r2SCAN gives TaPd6Pt (I4/mmm) a cell volume V (16 atoms) of 242.6 Å³.

PET-OMat-S (machine-learned potential) gives ZnCd2Te3 (Cm) a volume of the conventional unit cell of 407.4 Å³ and a number of atoms in the cell of 12.

r2SCAN+rVV10 predicts that Ca2CuZn2P3 (P63/mmc) has a unit cell volume of 296.3 Å³ and a number of atoms in the cell of 16.

PET-OMAD-S (machine-learned potential) gives Sc6SnSi2Te3 (C2/m) a unit cell volume of 552.3 Å³ and a number of formula units Z of 2.

r2SCAN predicts that SrO2 (Pa-3) has a unit-cell volume of 190.6 Å³ and a number of atoms in the cell of 12.

MACE-MPA-0+D3(BJ) (machine-learned potential) gives CsLiMgO2 (C2/m) a unit cell volume of 304.9 Å³, a number of atoms in the cell of 20 and a volume per atom of 15.25 Å³.

r2SCAN predicts that MnOs2O6 (P321) has a unit cell volume (27 atoms) of 291.9 Å³ and a volume per atom of 10.81 Å³.

PBEsol gives GeSi2O6 (C222) a conventional cell volume (18 atoms) of 263.5 Å³.

PBE gives ScVGe2 (Pmn21) a conventional cell volume of 134.3 Å³ and a number of formula units Z of 2.

HSE06 predicts that GaGeSbO6 (P42nm) has a unit cell volume (Z = 2) of 183.6 Å³.

r2SCAN gives magnesium germanium nitride (R-3m) a volume of the conventional unit cell (hexagonal axes, 12 atoms) of 112.9 Å³ and a volume per atom of 9.410 Å³.

PET-OMat-S (machine-learned potential) predicts that CrAg3S4 (P-43m) has a unit cell volume (Z = 1) of 221.6 Å³.

r2SCAN predicts that BaNbSb2O8 (P-3m1) has a unit cell volume of 217.1 Å³ and a number of formula units Z of 1.

r2SCAN predicts that Sc7V8TcO32 (C2) has a volume of the conventional unit cell (Z = 2) of 998.4 Å³ and a volume per atom of 10.40 Å³.

AM05 gives Ni2CoAl3 (P3m1) a unit cell volume of 74.48 Å³ and a number of formula units Z of 1.

MACE-MPA-0 (machine-learned potential) gives Ca8CoPt (Fm-3m) a cell volume (40 atoms) of 1426 Å³.